Simulation summary

Task: estimate the the study of adsorption in HSE06+D4 (starting from r²SCAN's structures) result for the (110) surface of Ag2C3Se3 in P-1 (remark: at this coverage).
Answer: ΔE_ads of H (HSE06-D4) -0.153 eV